According to r2SCAN, Lu2IrPt in P4/mmm has a formation energy of -1.17 eV/atom.

At the r2SCAN level, Pa in Fm-3m shows a magnetic moment of 0.00 μB/atom.

According to VASP (PBEsol), sodium-doped SnS with a dopant concentration of 10^19.4 cm⁻³, annealed at 350 °C after growth at 380 °C, an anion share of 1 and a hydrogen partial pressure of 10^−4 bar (remark: hydrogen from H2 or its compound with the anion, whichever gives it the lower chemical potential; in holes, at the solubility limit) has a log10 of the doping limit per cm³ of 20.27.

At the r2SCAN+rVV10 level, LiAuF4 in P42/m shows a magnetic moment of 0.00 μB/atom.

According to r2SCAN, calcite-type GaBO3 has a density of 4.96 g/cm³, an energy above competing phases of -29 meV/atom and a cohesive energy of 5.82 eV/atom.

According to r2SCAN, RuRh8 in Immm (spin-restricted) has a density of 12.46 g/cm³, a cohesive energy of 5.52 eV/atom and a states at Fermi level of 1.053 per eV per atom.

According to r2SCAN+rVV10, Hg2CdCl2F4 in P-3m1 has a calculated band gap of 2.13 eV.

According to HSE06, PbFCl-type SrFBr has a calculated smallest direct gap of 6.436 eV.

At the PBEsol on HSE06 bands with spin–orbit coupling level, B3N2P in I-4m2 ((100)-plane biaxial strain: -2%) shows an electron mobility at 300 K (mean over directions) of 690.2 cm²/(V s), an electron mobility at 300 K (in the strained plane, on average) of 570.5 cm²/(V s), an electron mobility at 300 K (normal to the strained plane) of 929.7 cm²/(V s) and a hole mobility at 300 K (in the strained plane, on average) of 405.5 cm²/(V s).

At the r2SCAN+rVV10 level, RuReBr2Cl4 in C2/m shows a largest atomic moment of 1.58 μB and a magnetisation of 0.00 T.

According to r2SCAN, a (101) slab of AcGaSi in I41md has a surface energy of 1.06 J/m2.

According to r2SCAN+rVV10, Ga2Zr2TeSe in P4mm has a density of 7.11 g/cm³, an energy above competing phases of 72 meV/atom, a cohesive energy of 4.80 eV/atom and a states at Fermi level of 0.45 per eV per atom.